Compound	Symmetry	Case	Method	Remark	Result
(210) Cd₄ZnTe₅ surface	I-4, tetragonal	-	r²SCAN+rVV10	-	surface IP 5.49 eV
ZrCuSiAs	P4/nmm, tetragonal	electron transport	r²SCAN with spin–orbit coupling	The undoped crystal's own electrons and holes change the coefficient by 10 μV/K or more up to 10²¹ per cm³ at 300 K, up to 10²¹ at 600 K and up to 10²¹ at 900 K, and the second set's often at heavier doping and lower temperature too. Those values hang on the overlap, and on giving electrons and holes the same relaxation time. r2SCAN can close a real gap. HSE06 gives these bands no gap	Seebeck coefficient at 900 K and a carrier concentration of 1e+18 cm⁻³ -18 μV/K; Seebeck coefficient at 900 K and a carrier concentration of 1e+19 cm⁻³ -18 μV/K; Seebeck coefficient at 900 K and a carrier concentration of 1e+20 cm⁻³ -17 μV/K; Seebeck coefficient at 900 K and a carrier concentration of 1e+21 cm⁻³ -14 μV/K